{"compound": "lanthanum nickel antimonide LaNiSb", "space_group": "P63/mmc, hexagonal", "system": "(11-20) surface plane, d_slab = 10.9 Å", "method": "DFT-PBEsol", "specific surface energy [J m⁻²]": 1.24}
{"compound": "Zn(dca)2(001)", "space_group": "Pnma, orthorhombic", "system": "outermost layer N (out of C2N), subsurface 2 C (out of C2N) and N", "method": "r2SCAN+rVV10", "specific surface energy [J m⁻²]": 0.11}
{"compound": "potassium bismuth sulfide K3BiS3", "space_group": "P213, cubic", "system": "(201) surface plane", "method": "DFT (r2SCAN)", "specific surface energy [J m⁻²]": 0.30}
{"compound": "dithallium tritelluride(10-1)", "space_group": "C2/c, monoclinic", "method": "r2SCAN+rVV10", "specific surface energy [J m⁻²]": 0.30}
{"compound": "thorium aluminum carbide Th2Al2C3", "space_group": "Pnnm, orthorhombic", "system": "(031) surface plane", "method": "DFT (r2SCAN)", "specific surface energy [J m⁻²]": 1.21}
{"compound": "Y6Co3Ni", "space_group": "Cm", "system": "(20-3) surface", "method": "DFT (r2SCAN)", "specific surface energy [J m⁻²]": 0.91}
{"compound": "EuRu2Si2", "space_group": "I4/mmm", "system": "(101) surface, ending in half a plane of Eu over Ru", "method": "DFT (r2SCAN)", "specific surface energy [J m⁻²]": 2.12}
{"compound": "calcium bismuth oxide Ca10Bi4O3", "space_group": "I4/mmm, tetragonal", "system": "(103) surface plane, outermost layer half a plane of Ca, subsurface CaO", "method": "r2SCAN+rVV10", "specific surface energy [J m⁻²]": 0.60}
{"compound": "Tc-Ru compound TcRu3", "space_group": "Pmm2, orthorhombic", "system": "(010) surface plane", "method": "DFT (r2SCAN)", "specific surface energy [J m⁻²]": 2.79}
{"compound": "hafnium zirconium oxide HfZr4O", "space_group": "C2/c, monoclinic", "system": "(331) surface plane", "method": "r2SCAN+rVV10", "specific surface energy [J m⁻²]": 2.12}
{"compound": "Heusler Pd2TiSn(110)", "method": "DFT (r2SCAN)", "specific surface energy [J m⁻²]": 1.35}
{"compound": "BaUSi2O8(010)", "space_group": "Cmcm, orthorhombic", "method": "DFT (r2SCAN)", "specific surface energy [J m⁻²]": 0.36}
{"compound": "HoMn6Sn4Ge2", "space_group": "P6/mmm", "system": "(10-11) surface", "method": "RPBE", "specific surface energy [J m⁻²]": 1.02}
{"compound": "Cd6InSb4I3(11-20)", "space_group": "R3, rhombohedral", "method": "DFT (r2SCAN)", "specific surface energy [J m⁻²]": 0.25}
{"compound": "Re-Pt compound RePt8", "space_group": "I4/mmm, tetragonal", "system": "(100) surface plane", "method": "DFT (r2SCAN)", "specific surface energy [J m⁻²]": 1.97}
{"compound": "Rh-Pd-Al compound Rh4PdAl5", "space_group": "P4/mmm, tetragonal", "system": "(110) surface plane, d_slab = 8.3 Å", "method": "rev-vdW-DF2", "remark": "doubtful: it includes the strain energy of another functional's geometry", "specific surface energy [J m⁻²]": 1.94}
{"compound": "Mg-Rh-In compound MgRhIn", "space_group": "P42/mmc, tetragonal", "system": "(201) surface plane", "method": "DFT (r2SCAN)", "specific surface energy [J m⁻²]": 1.33}
{"compound": "cesium zinc arsenide Cs4ZnAs2", "space_group": "R-3m, rhombohedral", "system": "(11-20) surface plane, d_slab = 6.2 Å", "method": "optB88-vdW", "remark": "doubtful: it includes the strain energy of another functional's geometry", "specific surface energy [J m⁻²]": 0.29}
{"compound": "Ag2Ga2TeS3", "space_group": "C2", "system": "(001) surface", "method": "r2SCAN+rVV10", "specific surface energy [J m⁻²]": 0.49}
{"compound": "MnPd2Ga", "space_group": "I4/mmm", "system": "(100) surface, 4.0 Å film", "method": "hybrid DFT (HSE06)", "remark": "doubtful: it includes the strain energy of another functional's geometry", "specific surface energy [J m⁻²]": 1.23}
{"compound": "IrNi", "space_group": "R-3m", "system": "(10-10) surface, 5.3 Å film", "method": "vdW-DF", "remark": "doubtful: it includes the strain energy of another functional's geometry", "specific surface energy [J m⁻²]": 2.62}
{"compound": "La2PtGe3", "space_group": "P-3m1", "system": "(02-21) surface", "method": "DFT (r2SCAN)", "specific surface energy [J m⁻²]": 0.97}
{"compound": "hafnium manganese silicide HfMnSi", "space_group": "Pnma, orthorhombic", "system": "(001) surface plane, outermost layer Mn, subsurface Si", "method": "DFT (r2SCAN)", "specific surface energy [J m⁻²]": 2.32}
{"compound": "copper scandium sulfide CuSc5S8", "space_group": "F-43m, cubic", "system": "(100) surface plane", "method": "DFT (r2SCAN)", "specific surface energy [J m⁻²]": 0.46}